Computed values

Task: estimate the r2SCAN+rVV10 result for PdNiTe in P4/nmm, no. 129.
Answer: mass density 9.73 g/cm3, signed distance to the hull of all other phases (positive above) 84 meV/atom, cohesive energy (E_coh) 4.13 eV atom⁻¹ and density of states at the Fermi level 0.71 per eV per atom

Task: estimate the DFT-r2SCAN result for MgBiO2Cl in Cmcm, no. 63.
Answer: mass density 5.73 g/cm3, signed distance to the hull of all other phases (positive above) 121 meV/atom and cohesive energy (E_coh) 4.11 eV atom⁻¹

Task: estimate the DFT-PBEsol result for Sn2NaCsSe5 in Cc, no. 9.
Answer: mass density 4.74 g/cm3

Task: estimate the r2SCAN+rVV10 result for AgGeSbTe3 in P3m1.
Answer: mass density 6.92 g/cm3, cohesive energy (E_coh) 2.99 eV atom⁻¹ and density of states at the Fermi level 0.055 per eV per atom

Task: estimate the r2SCAN+rVV10 result for antiperovskite PbNd3N in Pm-3m, no. 221.
Answer: mass density 8.65 g/cm3, signed distance to the hull of all other phases (positive above) -23 meV/atom and density of states at the Fermi level 0.59 per eV per atom

Task: estimate the DFT-r2SCAN result for Dy4MgBi5 in R-3m.
Answer: mass density 9.27 g/cm3 and density of states at the Fermi level 0.307 per eV per atom

Task: estimate the DFT-r2SCAN result for chalcopyrite magnesium silicon arsenide in I-42d, no. 122.
Answer: mass density 3.59 g/cm3, signed distance to the hull of all other phases (positive above) -21 meV/atom and cohesive energy (E_coh) 3.45 eV atom⁻¹

Q: What does r2SCAN+rVV10 give for GaCu2Se2I in Cmc21, no. 36?
A: The mass density is 5.77 g/cm3 and the cohesive energy (E_coh) is 3.44 eV atom⁻¹.

Task: estimate the DFT-r2SCAN result for half-Heusler NiErSb.
Answer: mass density 9.38 g/cm3 and signed distance to the hull of all other phases (positive above) -118 meV/atom

Task: estimate the r2SCAN+rVV10 result for TiPd2Te2 in I-42d, no. 122.
Answer: mass density 7.43 g/cm3 and cohesive energy (E_coh) 4.37 eV atom⁻¹

Q: What does r2SCAN+U give for Sr2FeOsO6 in P4/mmm?
A: The mass density is 7.01 g/cm3.

Task: estimate the DFT-PBE result for Na4LiIBr4 in Cmc21.
Answer: mass density 3.14 g/cm3, signed distance to the hull of all other phases (positive above) 19 meV/atom and cohesive energy (E_coh) 2.78 eV atom⁻¹

Task: estimate the DFT-r2SCAN result for Y3FeO6 in Amm2.
Answer: mass density 5.37 g/cm3, signed distance to the hull of all other phases (positive above) 26 meV/atom and cohesive energy (E_coh) 6.72 eV atom⁻¹

Q: What does DFT-r2SCAN give for LiSClO3 in P1, no. 1?
A: The mass density is 1.77 g/cm3, the signed distance to the hull of all other phases (positive above) is 9 meV/atom and the cohesive energy (E_coh) is 3.92 eV atom⁻¹.

Task: estimate the DFT-PBE result for CrTiV3N5 in Amm2.
Answer: mass density 6.16 g/cm3, signed distance to the hull of all other phases (positive above) 53 meV/atom, cohesive energy (E_coh) 6.28 eV atom⁻¹ and density of states at the Fermi level 0.24 per eV per atom

As measured, WSe2 (P63/mmc) has a density of 9.2 g/cm³ and a cohesive energy of 5.13 eV per atom (heats of formation).
Q: What does r2SCAN+rVV10 give for tungsten(IV) selenide in P-6m2, no. 187?
A: The mass density is 8.39 g/cm3, the signed distance to the hull of all other phases (positive above) is 27 meV/atom and the cohesive energy (E_coh) is 5.19 eV atom⁻¹.